1. NaCuO (space group I4/mmm): DD-r²SCANH with spin-orbit coupling excess of the least direct gap over the band gap by DD-r2SCANH 0.18 eV
2. CaRu2Si2 (space group I4/mmm, No. 139): DFT (r2SCAN) density 5.88 g/cm³, cohesive energy 5.59 eV/atom, states at Fermi level 0.289 per eV per atom